Computed values

ordered YIn0.5Al0.5 in Amm2
functional: DFT-r2SCAN
plasma energy ħω_p: 3.15 eV
rms electron group velocity at EF: 4.06 ×10⁵ m/s
ρ0λ product: 21.2 ×10⁻¹⁶ Ω m²
minimum plasma energy ħω_p: 2.59 eV
maximum plasma energy ħω_p: 3.56 eV
ρ × λ (best axis): 16.3 ×10⁻¹⁶ Ω m²